Calculations on AlLi$_{2}$F$_{6}$ (P4$_{2}$/mnm, No. 136) with r2SCAN yield a convex hull distance ΔE$_{hull}$ of 91 meV atom⁻¹, an E$_{coh}$ of 4.40 eV/atom, a DOS at the Fermi level of 0.52 per eV per atom, a bare electronic specific heat coefficient γ of 11.07 mJ/(mol K²) and a ρ$_{calc}$ of 2.88 g/cm^3.
Calculations on Ca$_{3}$Sr$_{2}$ (Ibam, No. 72) with r2SCAN yield a convex hull distance ΔE$_{hull}$ of 70 meV atom⁻¹, an E$_{coh}$ of 1.90 eV/atom, a DOS at the Fermi level of 0.72 per eV per atom, a bare electronic specific heat coefficient γ of 8.50 mJ/(mol K²) and a ρ$_{calc}$ of 2.01 g/cm^3.
Calculations on Hf4SiC2 (Cmcm) with r2SCAN yield a convex hull distance ΔE$_{hull}$ of 66 meV atom⁻¹, an E$_{coh}$ of 7.37 eV/atom, a DOS at the Fermi level of 0.33 per eV per atom, a bare electronic specific heat coefficient γ of 5.46 mJ/(mol K²), a ρ$_{calc}$ of 11.79 g/cm^3 and an energy of formation including the spin-orbit interaction of -0.898 eV/atom.
With r2SCAN, we obtain for GaCuV (I4mm, No. 107) a convex hull distance ΔE$_{hull}$ of 72 meV atom⁻¹, an E$_{coh}$ of 3.94 eV/atom, a DOS at the Fermi level of 0.41 per eV per atom, a bare electronic specific heat coefficient γ of 2.88 mJ/(mol K²) and a ρ$_{calc}$ of 7.67 g/cm^3.
Calculations on In$_{2}$Au$_{3}$Ba$_{2}$ (C2/m, No. 12) with r2SCAN yield a convex hull distance ΔE$_{hull}$ of 91 meV atom⁻¹, an E$_{coh}$ of 3.37 eV/atom, a DOS at the Fermi level of 0.43 per eV per atom, a bare electronic specific heat coefficient γ of 7.14 mJ/(mol K²), a ρ$_{calc}$ of 8.44 g/cm^3 and an energy of formation including the spin-orbit interaction of -0.638 eV/atom.
With r2SCAN, we obtain for Heusler InTiCu$_{2}$ a convex hull distance ΔE$_{hull}$ of 3 meV atom⁻¹, an E$_{coh}$ of 3.87 eV/atom, a DOS at the Fermi level of 0.45 per eV per atom, a bare electronic specific heat coefficient γ of 4.24 mJ/(mol K²) and a ρ$_{calc}$ of 8.08 g/cm^3.
With r2SCAN, we obtain for Sr2Ca3Mg4 (P-3m1) a convex hull distance ΔE$_{hull}$ of 63 meV atom⁻¹, an E$_{coh}$ of 1.88 eV/atom, a DOS at the Fermi level of 0.91 per eV per atom, a bare electronic specific heat coefficient γ of 19.26 mJ/(mol K²) and a ρ$_{calc}$ of 2.05 g/cm^3.
With r2SCAN, we obtain for Ti2MnNiIr2Ga2 (P-4m2) a convex hull distance ΔE$_{hull}$ of 44 meV atom⁻¹, an E$_{coh}$ of 5.32 eV/atom, a DOS at the Fermi level of 0.36 per eV per atom, a bare electronic specific heat coefficient γ of 6.88 mJ/(mol K²), a ρ$_{calc}$ of 10.93 g/cm^3 and an energy of formation including the spin-orbit interaction of -0.672 eV/atom.
With r2SCAN, we obtain for Ga$_{2}$Cu$_{2}$ScY (P-3m1, No. 164) a convex hull distance ΔE$_{hull}$ of 0.0 meV atom⁻¹, an E$_{coh}$ of 4.18 eV/atom, a DOS at the Fermi level of 0.35 per eV per atom, a bare electronic specific heat coefficient γ of 4.98 mJ/(mol K²) and a ρ$_{calc}$ of 6.24 g/cm^3.
With r2SCAN, we obtain for Zr4TiCo (P4/mcc) a convex hull distance ΔE$_{hull}$ of 136 meV atom⁻¹, an E$_{coh}$ of 5.36 eV/atom, a DOS at the Fermi level of 0.94 per eV per atom, a bare electronic specific heat coefficient γ of 13.32 mJ/(mol K²) and a ρ$_{calc}$ of 6.48 g/cm^3.
Calculations on Zn$_{4}$Ta$_{3}$ (I4/mmm, No. 139) with r2SCAN yield a convex hull distance ΔE$_{hull}$ of 119 meV atom⁻¹, an E$_{coh}$ of 4.29 eV/atom, a DOS at the Fermi level of 0.39 per eV per atom, a bare electronic specific heat coefficient γ of 6.37 mJ/(mol K²), a ρ$_{calc}$ of 12.28 g/cm^3 and an energy of formation including the spin-orbit interaction of -0.036 eV/atom.
Calculations on Co$_{5}$Ba$_{2}$Ge$_{4}$ (C2/m, No. 12) with r2SCAN yield a convex hull distance ΔE$_{hull}$ of 76 meV atom⁻¹, an E$_{coh}$ of 4.20 eV/atom, a DOS at the Fermi level of 0.46 per eV per atom, a bare electronic specific heat coefficient γ of 12.0 mJ/(mol K²) and a ρ$_{calc}$ of 6.68 g/cm^3.